Simulation summary

Calculations on neutral antisite Ni on the Si sublattice in Sc$_3$NiGa$_3$Si$_2$ [No. 157] (supercell size: 27 atoms, reference: pure elements) with r2SCAN yield an E$_f$ of -0.35 eV.
With r2SCAN+rVV10, we obtain for SnTeSe$_3$ [No. 186] an average Sn Bader charge of 0.89 e, an average Te Bader charge of 0.80 e and an average Se Bader charge of -0.56 e.